{"formula": "tetragonal Pd-Cu-Zn compound PdCu2Zn4", "sg": "I4/mmm", "xc": "DFT (r2SCAN)", "conventional cell volume [Å³]": 200.8, "number of atoms in the cell": 14}
{"formula": "monoclinic SrCaSb2S4F2", "sg": "P2_1", "xc": "r2SCAN+rVV10", "unit cell volume [Å³]": 440.4, "number of formula units Z": 2}